First-principles data

Formula; Symmetry; Method; Result
SrO4; C2/c; GGA-PBEsol; "unit-cell volume 243.4 Å³; number of formula units Z 4; volume per atom 12.17 Å³"
cubic perovskite cesium lead tribromide; -; GGA-PBE; unit-cell volume (Z = 1) 217.0 Å³
Ge7As; P-3m1; r2SCAN+rVV10; "unit-cell volume 360.5 Å³; number of atoms in the cell 16; volume per atom 22.53 Å³"
intermetallic MoTi; Pm3̄m; GGA-PBE; "unit-cell volume 31.84 Å³; number of atoms in the cell 2"
cesium cerium yttrium sulfide Cs₃Ce₂YS₆; C2/m; r2SCAN+rVV10; unit-cell volume (24 atoms) 732.7 Å³
intermetallic Ti₃CrCo₂; Cmmm; r²SCAN; "unit-cell volume 162.7 Å³; number of atoms in the cell 12"
TaNbO4F2; Imm2; SevenNet-0 (machine-learned potential); "unit-cell volume 252.9 Å³; number of formula units Z 2; volume per atom 15.81 Å³"
barium magnesium arsenide Ba₃Mg₂As₄; C2/m; PET-OMAD-S+D3(BJ) (machine-learned potential); unit-cell volume (Z = 2) 493.9 Å³
HfTa3; P-6m2; PET-OMAD-S (machine-learned potential); "unit-cell volume 75.16 Å³; number of formula units Z 1"
Ca₂OSe; P4/nmm; r²SCAN; "unit-cell volume (24 atoms) 516.0 Å³; volume per atom 21.50 Å³"
intermetallic ScRh₃; Pm3̄m; LAK; "unit-cell volume (4 atoms) 62.20 Å³; volume per atom 15.55 Å³"
YBiO4; P21/c; r²SCAN; "unit-cell volume 322.1 Å³; number of atoms in the cell 24"
PbFCl-type yttrium sulfide fluoride; -; GGA-PBE; "unit-cell volume 98.58 Å³; number of atoms in the cell 6"
barium magnesium zinc arsenide BaMgZnAs₂; Cmme; r²SCAN; unit-cell volume (20 atoms) 489.2 Å³
Zn₂CdMg₄STe₆; Cm; PET-MAD-S 1.6 (machine-learned potential); unit-cell volume (Z = 2) 857.6 Å³
intermetallic CePtIn₃; I4mm; MACE-MPA-0 (machine-learned potential); "unit-cell volume 247.3 Å³; number of formula units Z 2"
intermetallic La₂Cd; I4/mmm; r²SCAN; "unit-cell volume 198.5 Å³; number of atoms in the cell 6"
Sc₂CO; R3̄m; r²SCAN; "unit-cell volume (hexagonal axes, 12 atoms) 143.6 Å³; volume per atom 11.97 Å³"
GeBiGaSe₄; I4̄m2; PET-OMat-S (machine-learned potential); unit-cell volume (14 atoms) 355.2 Å³
barium gold indium germanide BaAuInGe₂; I4̄m2; GGA-PBEsol; "unit-cell volume 236.1 Å³; number of atoms in the cell 10"
zirconium indium nitride Zr₃InN; Pm3̄m; MACE-MPA-0 (machine-learned potential); "unit-cell volume 91.84 Å³; number of atoms in the cell 5"
lead zirconium niobium oxide Pb₂ZrNbO₆; P4/mmm; GGA-PBE; unit-cell volume (Z = 1) 140.8 Å³
Au; Fm-3m; PBE+D3(BJ); "unit-cell volume (4 atoms) 69.98 Å³; volume per atom 17.50 Å³"
gallium aluminum arsenide GaAl₅As₆; Pmm2; GFN1-xTB (tight binding); "unit-cell volume (12 atoms) 264.7 Å³; volume per atom 22.05 Å³"